Computed values

Sr$_{2}$Pd$_{3}$Sb$_{2}$As (space group Immm, orthorhombic); r2SCAN meta-GGA; palladium 4d occupation number per atom: 9.5; normalized first moment of the occupied Pd 4d projected density of states about E$_{F}$: -3.04 eV; antimony 5s occupation number per atom: 1.6; normalized first moment of the occupied Sb 5s projected density of states about E$_{F}$: -9.80 eV; antimony 5p occupation number per atom: 3.7; normalized first moment of the occupied Sb 5p projected density of states about E$_{F}$: -3.36 eV
Zr2TeS3 (space group C2/m); r2SCAN+rVV10; hole DOS effective mass: 0.65 m_e; effective valence band density of states (300 K): 1.3e+19 per cm³; energy offset between the first and second valence bands: 0.53 eV
Zr$_{3}$Cd$_{3}$Cu$_{2}$ (space group P$\bar{6}$2m, hexagonal); DFT (PBEsol); elastic tensor component C$_{33}$: 110.9 GPa; elastic tensor component C$_{44}$: 41.56 GPa; VRH Poisson's ratio: 0.388; longitudinal sound speed in the polycrystalline material: 4.111 km/s; speed of sound (shear waves, polycrystal): 1.760 km/s; θ$_{D}$^el: 223.7 K
Ca$_{3}$BiI$_{3}$ (space group Pm$\bar{3}$m, cubic); HSE06 hybrid DFT; heat of formation: -1.52 eV per atom
CdBeSe2 (space group I-42d), at 600 K; r2SCAN meta-GGA; median mean free path of heat-carrying phonons: 70 nm; median speed of heat-carrying phonons: 2.2 km/s; median lifetime of the phonons responsible for heat conduction: 31 ps
SrAg$_{3}$Al$_{2}$ (space group Cmcm, orthorhombic); r2SCAN meta-GGA; silver 4d occupation number per atom: 9.8; normalized first moment of the occupied Ag 4d projected density of states about E$_{F}$: -5.44 eV; aluminum 3p occupation number per atom: 2.8; normalized first moment of the occupied Al 3p projected density of states about E$_{F}$: -2.99 eV
Gd$_{3}$Ru$_{4}$Si$_{12}$ (space group Cmce, orthorhombic); r2SCAN meta-GGA; first-neighbor distance r(Ru–Si): 2.33 angstrom; first-neighbor distance r(Gd–Si): 2.97 angstrom
GeSbSe (space group Pnna), at 600 K; r2SCAN+rVV10; median mean free path of heat-carrying phonons: 27 nm; median speed of heat-carrying phonons: 1.4 km/s; median lifetime of the phonons responsible for heat conduction: 15 ps
NaSmSe$_{2}$ (space group R$\bar{3}$m, rhombohedral); r2SCAN+rVV10 (remark: 4f levels left out); calculated electronic band gap: 2.09 eV
CaMn(PO$_{4}$)$_{2}$ (space group C2/m, monoclinic); r2SCAN+U; heat of formation: -2.59 eV per atom
Ba2SrIn3 (space group Cmmm); r2SCAN meta-GGA; mean Ba Bader volume: 31.4 Å^3; mean Sr Bader volume: 22.0 Å^3; mean In Bader volume: 45.7 Å^3
a-Zr$_{18.18}$Al$_{18.18}$O$_{63.64}$, $\mathrm{Pt_{Al}}$ defect; HSE06 hybrid DFT (remark: this method missed its lab check; a learned potential made the glass); site-to-site standard deviation of the vertical transition level (-3 → -2) relative to the valence band maximum: 0.34 eV
Sc$_{2}$SeS$_{2}$ (space group Immm, orthorhombic); HSE06+D3; calculated E$_{g}$ (direct): 2.48 eV; calculated E$_{g}$^SOC: 1.86 eV; ρ: 3.58 g/cm^3; energy relative to competing phases: 27 meV per atom
MgO, $\mathrm{Al_{Mg}}$ defect, in the growth environment that most promotes this defect; r2SCAN with HSE06 band edges (remark: further charges may be stable); ΔE$_{f}$(q = +1) with the Fermi energy at the VBM: -3.99 eV; ΔE$_{f}$(q = 0) with the Fermi energy at the VBM: 2.50 eV
BaMgGa2Si (space group Imm2); r2SCAN meta-GGA; ρλ along the worst axis: 58.2 ×10⁻¹⁶ Ω m²
MgInSn$_{6}$ (space group P4/mmm, tetragonal); r2SCAN meta-GGA; total DOS at the Fermi energy calculated with SOC: 0.51 per eV per atom
AgBiTeSe (space group R3m, rhombohedral); HSE06 hybrid DFT; calculated E$_{g}$ (direct): 1.44 eV
SmOF (space group P4/nmm); vdW-DF2; net magnetic moment μ: 1.67 μ_B/atom
K$_{3}$Ag$_{2}$Zr$_{4}$F$_{23}$ (space group P2$_{1}$/c, monoclinic); r2SCAN meta-GGA; saturation magnetization: 0.052 T
Mg2FeRh4Ge (space group P4/mmm); r2SCAN meta-GGA; site-projected magnetic moment of Fe: 3.52 μB; site-projected magnetic moment of Rh: 0.35 μB
Ag$_{3}$TiS$_{4}$ (space group I$\bar{4}$2m, tetragonal); r2SCAN meta-GGA; Ti-site V$_{zz}$: 0.20 ×10²¹ V/m²; Ti quadrupolar asymmetry parameter η$_{Q}$: 0.00; magnitude of the Ti quadrupole coupling constant: 1.18 MHz; max. NQR freq. (Ti): 0.254 MHz; S-site V$_{zz}$: -4.36 ×10²¹ V/m²; S quadrupolar asymmetry parameter η$_{Q}$: 0.05
ZrTi4Zn (space group P4/mmm); r2SCAN meta-GGA; ω$_{p}$: 3.61 eV; Fermi velocity v$_{F}$ (rms): 2.86 ×10⁵ m/s; product of resistivity and mean free path: 11.6 ×10⁻¹⁶ Ω m²; minimum plasma frequency: 3.25 eV; Drude plasma energy (maximum over directions): 3.78 eV; best-axis ρλ: 9.97 ×10⁻¹⁶ Ω m²
UAl4 (space group Imma); r2SCAN meta-GGA; B$_{0}$: 87 GPa
MgZrNi (space group P$\bar{6}$2m, hexagonal); DFT (PBEsol); elastic tensor component C$_{33}$: 124.2 GPa; elastic tensor component C$_{44}$: 55.48 GPa; VRH Poisson's ratio: 0.377; longitudinal sound speed in the polycrystalline material: 5.075 km/s; speed of sound (shear waves, polycrystal): 2.259 km/s; θ$_{D}$^el: 296.0 K
Pnma LaLuO3(100) on Fm-3m AgBr(110); r2SCAN+rVV10 with HSE06 band edges; valence band offset ΔE$_{v}$ (positive if lower in AgBr): -0.92 eV; conduction band offset ΔE$_{c}$ (positive if lower in AgBr): 3.69 eV
CsAgAsCl$_{6}$ (space group C2, monoclinic), under uniaxial strain of +1% in the [001] direction; DFT (PBEsol); strain energy per atom: 0.122 meV per atom; uniaxial stress (+ tensile, − compressive): 0.085 GPa
Na$_{5}$AuO$_{2}$Se (space group P4/mmm, tetragonal); r2SCAN meta-GGA; m$_{h}$* (ab plane): 3.1 m_e; m$_{h}$* along c: 1.3 m_e
Cd$_{4}$PoSe$_{3}$ (space group Pmm2, orthorhombic); r2SCAN+rVV10; heat of formation: -0.60 eV per atom
Ca$_{4}$SiN$_{4}$ (space group P2$_{1}$/c, monoclinic); r2SCAN meta-GGA; C11: 177 GPa; C12: 64.3 GPa; C13: 67.8 GPa; C22: 186 GPa; C23: 29.8 GPa; C33: 157 GPa
Na$_{2}$NiRh$_{3}$Si$_{4}$ (space group Pmm2, orthorhombic); r2SCAN+rVV10; volume: 15.8 Å³ per atom
CaF2-type NiSi$_{2}$; r2SCAN meta-GGA; r2SCAN full-QHA average linear CTE at 300 K: 10.3 ppm/K; percentage of the positive CTE contribution offset by negative-Grüneisen modes at 300 K (r2SCAN): 0.00 %; vs experiment: linear thermal expansion coefficient 12.06 10⁻⁶/K
monoclinic Ag2CeTe4Tl2 (space group C2/m, no. 12); r2SCAN+rVV10 shifted to the HSE06 gap; calculated energy difference ΔE (absorption onset minus band gap): 0.48 eV; threshold energy for direct absorption of 10 per micrometer: 1.61 eV; direct-transition absorption coefficient α(589 nm): 29 per μm; ideal PCE at 0.5 μm absorber thickness (direct transitions only): 15.4 %